HSE06+D3 predicts that antimony arsenide (P6₃mc, hexagonal) has a total spin moment of 0.00 μB per formula unit. r2SCAN+rVV10 gives In1 K1 Te4 Y2 (R-3m, rhombohedral) a total spin moment of 0.00 μB per formula unit. r²SCAN predicts that Ca1 Fe1 Mg1 O6 Pr1 (P2₁, monoclinic) (remark: 4f moments left out) has a total spin moment of 0.00 μB per formula unit. HSE06 predicts that Nb1 O2 Rb1 (P6₃/mmc, hexagonal) has a total spin moment of 0.00 μB per formula unit. r²SCAN gives Ni1 Sb2 Zr6 (P-62m, hexagonal) a total spin moment of 0.00 μB per formula unit. PBE predicts that Ba2(BO3)I (P-421m) has a total spin moment of 0.00 μB per formula unit. r²SCAN gives Ge1 Pd3 (Cmcm, orthorhombic) a total spin moment of 0.00 μB per formula unit. r²SCAN gives Mo2 O6 Sn1 (P2₁, monoclinic) a total spin moment of 0.00 μB per formula unit. PBE predicts that Hg3PbBi4 (Im-3m) has a total spin moment of 0.00 μB per formula unit. r2SCAN+rVV10 gives Cu7 Ge4 Ni7 Rh1 Zn13 (P4mm, tetragonal) a total spin moment of 0.00 μB per formula unit. r²SCAN predicts that KMnTiSe3 (P-1) has a total spin moment of 0.00 μB per formula unit. r²SCAN predicts that Au2 Cu3 (P4/m, tetragonal) has a total spin moment of 0.00 μB per formula unit. r²SCAN predicts that Pt3 Sb2 (Ibam, orthorhombic) has a total spin moment of 0.00 μB per formula unit. r²SCAN predicts that Ga4 Hf5 Ta1 (P4/m, tetragonal) has a total spin moment of 0.47 μB per formula unit. r²SCAN gives F4 Ni1 Sn1 (C2/c, monoclinic) a total spin moment of 0.00 μB per formula unit. vdW-DF-cx gives Ba1 Ir1 Sr1 (R-3m, rhombohedral) a total spin moment of 0.00 μB per formula unit. r²SCAN predicts that In2 Mg1 Pt1 (Cmcm, orthorhombic) has a total spin moment of 0.00 μB per formula unit. HSEsol predicts that Cu1 K1 S3 Zr1 (Cmcm, orthorhombic) has a total spin moment of 0.00 μB per formula unit. PBE+U gives Cr3 F12 K2 Na1 (R-3m, rhombohedral) (remark: another spin order may be lower) a total spin moment of 3.01 μB per formula unit. r²SCAN gives Ir1 Ni2 Re1 (Pmmn, orthorhombic) a total spin moment of 0.00 μB per formula unit. TASK gives Cu1 Fe8 Mn1 Ni2 Pd4 (I4/mmm, tetragonal) (remark: another spin order may be lower) a total spin moment of 30.38 μB per formula unit. BLYP gives TaRhCo4 (F-43m) a total spin moment of 5.26 μB per formula unit. r²SCAN gives Al1 La2 Ni4 Si3 (P-4m2, tetragonal) a total spin moment of 0.00 μB per formula unit. r2SCAN+rVV10 gives Bi1 Li3 Mn1 Te1 (R-3m, rhombohedral) a total spin moment of 0.00 μB per formula unit.